ReK<sub>4</sub>O<sub>5</sub> [I4, No. 79]; r²SCAN; magnitude of the Re spin magnetic moment with spin-orbit coupling: 0.33 μ_B; net μ<sub>spin</sub> (SOC): 0.96 μB per formula unit